Simulation summary

rev-vdW-DF2 predicts that rock-salt niobium carbide (Fm-3m) has a cell volume (Z = 4) of 90.54 Å³.

r²SCAN+rVV10 predicts that C7H3BaNO4 (C2/c) has a unit-cell volume (128 atoms) of 1446 Å³.

GGA-PBEsol gives ordered K0.5Na0.5Sr0.5Ca0.5I3 (R3) a cell volume (hexagonal axes) of 1270 Å³ and a number of atoms in the cell of 30.

PBE+D3(BJ) predicts that ordered Mg0.5Zn0.5O (P3m1) has a volume of the conventional unit cell (4 atoms) of 47.91 Å³.

GGA-PBEsol predicts that intermetallic MgY2 (P4/mmm) has a unit cell volume (Z = 2) of 168.4 Å³.

r²SCAN predicts that Al6PAs5 (P3m1) has a cell volume V (12 atoms) of 270.5 Å³.

PET-OMat-S (machine-learned potential) gives barium palladium arsenide (BaPdAs) (P-6m2) a volume of the unit cell of 80.66 Å³ and a number of atoms in the cell of 3.

GGA-PBEsol gives intermetallic Ba2PtCuZn6 (Fm-3m) a unit-cell volume (40 atoms) of 879.8 Å³.

WC predicts that rhombohedral barium titanate has a unit cell volume (hexagonal axes) of 191.9 Å³ and a number of formula units Z of 3.

SevenNet-l3i5 (machine-learned potential) gives CsRb3Te2 (P-4m2) a volume of the unit cell of 329.5 Å³ and a number of atoms in the cell of 6.

r²SCAN+rVV10 gives yttrium magnesium indium telluride (Y3MgIn3Te8) (R-3m) a unit cell volume (hexagonal axes) of 1458 Å³ and a number of formula units Z of 3.

GGA-PBEsol gives barium magnesium zinc antimonide (Ba3Mg4Zn2Sb6) (P31m) a unit cell volume of 456.6 Å³ and a number of atoms in the cell of 15.

r²SCAN predicts that I-copper tungsten sulfide has a unit cell volume of 311.1 Å³ and a number of atoms in the cell of 14.

r²SCAN predicts that AgCu2In (F-43m) has a unit-cell volume of 247.8 Å³ and a number of formula units Z of 4.

SevenNet-0 (machine-learned potential) predicts that In2CO (P3m1) has a volume of the conventional unit cell (4 atoms) of 67.73 Å³.

vdW-DF2 gives Ca2Hf2SiCl5 (Immm) a conventional cell volume (Z = 2) of 503.9 Å³.